| formula | symmetry | case | method | result |
|---|---|---|---|---|
| C10H18Cu2N4O10(010) surface | P-1 | half a layer of H termination above half a layer of H and O | r²SCAN+rVV10 | magnetic moment within the atomic spheres of the uppermost Cu atoms 0.66 Bohr magnetons |
| EuRu2Ge2(101) surface | I4/mmm | half a layer of Eu termination above Ru | DFT (r2SCAN) | magnetic moment within the atomic spheres of the uppermost Eu atoms 6.84 Bohr magnetons |
| chromium monoboride(001) surface | Cmcm | CrB termination above CrB | DFT (r2SCAN) | magnetic moment within the atomic spheres of the uppermost Cr atoms 2.40 Bohr magnetons |
| full-Heusler Co2HfGa(100) surface | - | half a layer of Co termination above HfGa | DFT (r2SCAN) | magnetic moment within the atomic spheres of the uppermost Co atoms 1.58 Bohr magnetons |
| low-temperature phase MnBi | P63/mmc | (11-22) surface, ending in half a plane of Mn over Bi | DFT (r2SCAN) | magnetic moment within the atomic spheres of the uppermost Mn atoms 3.85 Bohr magnetons |
| double perovskite strontium yttrium ruthenate(10-1) surface | - | O termination above O and O | DFT (r2SCAN) | magnetic moment within the atomic spheres of the uppermost Ru atoms 1.37 Bohr magnetons |
| Y2Ti3Si4(001) surface | P2_1/c | half a layer of Ti termination above Y | DFT (r2SCAN) | magnetic moment within the atomic spheres of the uppermost Ti atoms 1.31 Bohr magnetons |
| CuSnF6(10-1) surface | P-1 | half a layer of F termination above 2 F and CuSn | DFT (r2SCAN) | magnetic moment within the atomic spheres of the uppermost Cu atoms 0.79 Bohr magnetons |
| YFeCo3B | P6/mmm | (10-11) surface, ending in half a plane of Y over Fe | DFT (r2SCAN) | magnetic moment within the atomic spheres of the uppermost Fe atoms 3.03 Bohr magnetons; magnetic moment within the atomic spheres of the uppermost Co atoms 1.76 Bohr magnetons |
| LuRu3O9(100) surface | P2_1/m | 2 O (out of 3 O) termination above 2 Ru, O, O (out of 3 O) and 2 O | DFT (r2SCAN) | magnetic moment within the atomic spheres of the uppermost Ru atoms 0.00 Bohr magnetons |
| CoAuF6(111) surface | P-1 | F (out of CoAuF2) termination above half a layer of F, half a layer of F, CoAuF (out of CoAuF2) and 2 F | r²SCAN+U+rVV10 | magnetic moment within the atomic spheres of the uppermost Co atoms 2.89 Bohr magnetons |
| Ca3CuIrO6(010) surface | C2/c | Ca2O2 termination above Ca | DFT (r2SCAN) | magnetic moment within the atomic spheres of the uppermost Cu atoms 0.62 Bohr magnetons; magnetic moment within the atomic spheres of the uppermost Ir atoms 0.42 Bohr magnetons |
| MnCo4Ge6 | I-42m | (101) surface, ending in half a plane of MnGe over Ge | DFT (r2SCAN) | magnetic moment within the atomic spheres of the uppermost Mn atoms 4.10 Bohr magnetons |
| double perovskite La2ZnIrO6(010) surface | - | half a layer of O termination above half a layer of O, La, O, ZnIr, O, La, 2 O, 2 O and La | DFT (r2SCAN) | magnetic moment within the atomic spheres of the uppermost Ir atoms 0.68 Bohr magnetons |
| Ni8Pd | I4/mmm | (100) surface, ending in 3 Ni over Ni2Pd | DFT (r2SCAN) | magnetic moment within the atomic spheres of the uppermost Ni atoms 0.96 Bohr magnetons |
| L12 Mn3Ge(110) surface | Pm-3m | half a layer of Mn termination above MnGe | DFT (r2SCAN) | magnetic moment within the atomic spheres of the uppermost Mn atoms 3.98 Bohr magnetons |
| 4H-BaSrMn2O6(10-12) surface | - | half a layer of O termination above Mn | r²SCAN+U | magnetic moment within the atomic spheres of the uppermost Mn atoms 2.28 Bohr magnetons |
| fcc palladium(111) surface | - | Pd termination above Pd | DFT (r2SCAN) | magnetic moment within the atomic spheres of the uppermost Pd atoms 0.39 Bohr magnetons |
| GdBiO4(001) surface | P2_1/c | O termination above GdO | DFT (r2SCAN) | magnetic moment within the atomic spheres of the uppermost Gd atoms 6.83 Bohr magnetons |
| Gd2Mo2C3 | C2/m | (31-1) surface, ending in Mo over Gd2C3 | DFT (r2SCAN) | magnetic moment within the atomic spheres of the uppermost Gd atoms 7.00 Bohr magnetons |